Compound & Space group & System & Method & Result \\
\hline
Zr-Fe-Bi compound ZrFeBi & F-43m, no. 216 & double counting: fixed, bands: pbesol, kelvin: 600 & PBEsol+DMFT at 600 K with a fixed double counting, paramagnetic & E$_{g}$ (DMFT, paramagnetic) 0.0 eV; DMFT quasiparticle mass enhancement m*/m$_{b}$ 2.64; DMFT Sommerfeld coefficient per mole of formula units 41.1 mJ/(mol K²); maximum persistent local moment μ$_{loc}$ (one Cartesian component, paramagnetic DMFT) 1.15 μB; largest unscreened (instantaneous) local moment along one axis within DMFT 1.94 μB \\
antiperovskite Ce$_{3}$AlN & Pm-3m, no. 221 & - & r2SCAN & Ce 5d contribution to N(E$_{F}$) in states per eV per Ce atom 0.42; Ce 4f contribution to N(E$_{F}$) in states per eV per Ce atom 1.41; Al 3p contribution to N(E$_{F}$) in states per eV per Al atom 0.20; N 2p contribution to N(E$_{F}$) in states per eV per N atom 0.011 \\
MnAu2Ga & Fm-3m & - & PBEsol+DMFT & maximum dynamically screened moment of a d shell in the paramagnetic state 3.802 μB; highest instantaneous on-site magnetic moment of the d electrons 3.896 μB \\
copper zinc oxide (Cu$_{2}$ZnO$_{4}$) & Fd-3m, no. 227 & - & r2SCAN & band gap pressure coefficient 0.0 meV/GPa; theoretical bandgap volume deformation potential α$_{V}$ 0.01 eV; theoretical direct-gap volume deformation potential a$_{V}$ -2.14 eV; slope of ln(magnetic moment) vs. ln(volume) 0.06; bulk modulus (K) 185 GPa \\